Simulation summary

CuNi in R-3m, #166, (10-11) surface, top layer Cu, then Ni by r2SCAN meta-GGA => surface formation energy 2.0 J/m2
Sn₂RuLa in Cmcm, #63 by r2SCAN meta-GGA => volume 25 Å³/atom